Q: What does MS-B86bl give for Co2Zn2SnGe (Amm2)?
A: The mean density of states in a window of roughly ±0.4 eV centred on EF is 0.585 states/eV per atom.

Q: What does MS0 give for Se replacing O (next to 2 Ta) in cubic Ta2Ca2O7 (Fd-3m) (1 out of 28) (remark: doubtful: it includes the strain energy of another functional's geometry)?
A: The substitution energy is 6.11 eV.